Boltzmann equation in PET-MAD, on a structure that the potential relaxed and DFT didn't run on FePtSb6 [C2/m], temperature: 300, grain: 50 finished: mean lattice thermal conductivity at 300 K by the Boltzmann equation in a learned potential = 8.13 W/(m K), lattice thermal conductivity in its best direction at 300 K by the Boltzmann equation in a learned potential = 8.78 W/(m K), lattice thermal conductivity in its worst direction at 300 K by the Boltzmann equation in a learned potential = 7.64 W/(m K), ratio of the best direction's lattice thermal conductivity to the worst's at 300 K by the Boltzmann equation in a learned potential = 1.15, mean lattice thermal conductivity with one isotope of each element at 300 K by the Boltzmann equation in a learned potential = 8.18 W/(m K), mean width of the phonons, as a share of their frequency, at 300 K by the Boltzmann equation in a learned potential = 0.54 %
Boltzmann equation in PET-MAD, on a structure that the potential relaxed and DFT didn't run on HfMo₃O₈ [No. 156], temperature: 300 finished: mean lattice thermal conductivity at 300 K by the Boltzmann equation in a learned potential = 11.40 W/(m K), lattice thermal conductivity in its best direction at 300 K by the Boltzmann equation in a learned potential = 12.07 W/(m K), lattice thermal conductivity in its worst direction at 300 K by the Boltzmann equation in a learned potential = 10.04 W/(m K), ratio of the best direction's lattice thermal conductivity to the worst's at 300 K by the Boltzmann equation in a learned potential = 1.20, mean lattice thermal conductivity with one isotope of each element at 300 K by the Boltzmann equation in a learned potential = 11.73 W/(m K), mean width of the phonons, as a share of their frequency, at 300 K by the Boltzmann equation in a learned potential = 1.13 %
Boltzmann equation in PET-MAD, on a structure that the potential relaxed and DFT didn't run on Be₄S₅Zn [No. 82], temperature: 300 finished: mean lattice thermal conductivity at 300 K by the Boltzmann equation in a learned potential = 29.43 W/(m K), lattice thermal conductivity in its best direction at 300 K by the Boltzmann equation in a learned potential = 30.03 W/(m K), lattice thermal conductivity in its worst direction at 300 K by the Boltzmann equation in a learned potential = 28.24 W/(m K), ratio of the best direction's lattice thermal conductivity to the worst's at 300 K by the Boltzmann equation in a learned potential = 1.06, mean lattice thermal conductivity with one isotope of each element at 300 K by the Boltzmann equation in a learned potential = 30.76 W/(m K), mean width of the phonons, as a share of their frequency, at 300 K by the Boltzmann equation in a learned potential = 0.47 %
Boltzmann equation in PET-OMat, on a structure that the potential relaxed and DFT didn't run on K₅NaNi₄O₈ [No. 8], temperature: 300 finished: mean lattice thermal conductivity at 300 K by the Boltzmann equation in a learned potential = 1.31 W/(m K), lattice thermal conductivity in its best direction at 300 K by the Boltzmann equation in a learned potential = 2.32 W/(m K), lattice thermal conductivity in its worst direction at 300 K by the Boltzmann equation in a learned potential = 0.51 W/(m K), ratio of the best direction's lattice thermal conductivity to the worst's at 300 K by the Boltzmann equation in a learned potential = 4.51, mean lattice thermal conductivity with one isotope of each element at 300 K by the Boltzmann equation in a learned potential = 1.32 W/(m K), mean width of the phonons, as a share of their frequency, at 300 K by the Boltzmann equation in a learned potential = 6.65 %
Boltzmann equation in PET-MAD, on a structure that the potential relaxed and DFT didn't run on Lu5Y5Ni4Pt4Au2Sn2Bi4Sb4 [I-4], temperature: 300 finished: mean lattice thermal conductivity at 300 K by the Boltzmann equation in a learned potential = 1.86 W/(m K), lattice thermal conductivity in its best direction at 300 K by the Boltzmann equation in a learned potential = 1.89 W/(m K), lattice thermal conductivity in its worst direction at 300 K by the Boltzmann equation in a learned potential = 1.85 W/(m K), ratio of the best direction's lattice thermal conductivity to the worst's at 300 K by the Boltzmann equation in a learned potential = 1.02, mean lattice thermal conductivity with one isotope of each element at 300 K by the Boltzmann equation in a learned potential = 1.86 W/(m K), mean width of the phonons, as a share of their frequency, at 300 K by the Boltzmann equation in a learned potential = 1.10 %
Boltzmann equation in PET-MAD, on a structure that the potential relaxed and DFT didn't run on LaCuO3 [Pnma], temperature: 300 finished: mean lattice thermal conductivity at 300 K by the Boltzmann equation in a learned potential = 6.92 W/(m K), lattice thermal conductivity in its best direction at 300 K by the Boltzmann equation in a learned potential = 10.90 W/(m K), lattice thermal conductivity in its worst direction at 300 K by the Boltzmann equation in a learned potential = 4.28 W/(m K), ratio of the best direction's lattice thermal conductivity to the worst's at 300 K by the Boltzmann equation in a learned potential = 2.55, mean lattice thermal conductivity with one isotope of each element at 300 K by the Boltzmann equation in a learned potential = 6.94 W/(m K), mean width of the phonons, as a share of their frequency, at 300 K by the Boltzmann equation in a learned potential = 1.72 %
Boltzmann equation in PET-OMat, on a structure that the potential relaxed and DFT didn't run on Ac6NpO12 [R-3], temperature: 300, grain: 50 (remark: without scattering by spins) finished: mean lattice thermal conductivity at 300 K by the Boltzmann equation in a learned potential = 3.34 W/(m K), lattice thermal conductivity in its best direction at 300 K by the Boltzmann equation in a learned potential = 3.73 W/(m K), lattice thermal conductivity in its worst direction at 300 K by the Boltzmann equation in a learned potential = 3.15 W/(m K), ratio of the best direction's lattice thermal conductivity to the worst's at 300 K by the Boltzmann equation in a learned potential = 1.18, mean lattice thermal conductivity with one isotope of each element at 300 K by the Boltzmann equation in a learned potential = 3.34 W/(m K), lattice thermal conductivity along a at 300 K by the Boltzmann equation in a learned potential = 3.15 W/(m K)